Q: What does DFT-r2SCAN give for YCuZnAs2 (P3m1) (at 300 K)?
A: The median speed (heat carriers along the best direction) is 2.0 km/s and the median lifetime (heat carriers along the best direction) is 11 ps.